hexagonal La2O3 [P-3m1], Pd incorporated on the La sublattice by HSE06 hybrid DFT (remark: further charges may be stable) → (3−/−) thermodynamic transition level above the valence band edge 3.24 eV, (3−/−) thermodynamic transition level below the conduction band edge 2.03 eV
ZnCu2SiTe3S [Cm], F incorporated on the Te sublattice, on the 2a site, fractional coordinates 0.62, 0, 0.21 by HSE06 hybrid DFT → (0/+) thermodynamic transition level above the valence band edge 1.08 eV, (0/+) thermodynamic transition level below the conduction band edge 0.02 eV